Calculated properties

When cubic perovskite PTO is calculated with RPBE, the unit cell volume is 64.08 Å³, the number of formula units Z is 1 and the volume per atom is 12.82 Å³.